| compound | space group | theory | crystallographic density D_x [g/cm^3] | energy above the lowest-energy combination of other phases [meV per atom] | DOS at E_F [per eV per atom] |
|---|---|---|---|---|---|
| Na5Ni3F18 | C2 | r2SCAN+U | 3.09 | 32 | 0.49 |